{"formula": "Ba4Te2PS7", "sg": "Cm", "case": "mid pair", "xc": "r2SCAN+rVV10", "remark": "doubtful: the reference from which the result counts may be unsound", "pair interaction energy (negative = attractive) [eV]": -0.800}
{"formula": "Mn3Al8CdSi", "sg": "Cm", "case": "mid pair", "xc": "MACE-MPA-0 (machine-learned potential)", "pair interaction energy (negative = attractive) [eV]": 0.166}